| Compound | Symmetry | System | Theory | Result |
|---|---|---|---|---|
| Sr₀.₅Ca₀.₅V₄O₉ | P4/n, tetragonal | random alloy | r2SCAN+U | mean sizes of spin moments in atomic spheres (V) 0.70 μB |
| Pd₀.₂₆₇Cu₀.₇₃₃RhO₂ | R-3m, rhombohedral | random alloy | r²SCAN | mean sizes of spin moments in atomic spheres (Pd) 0.10 μB |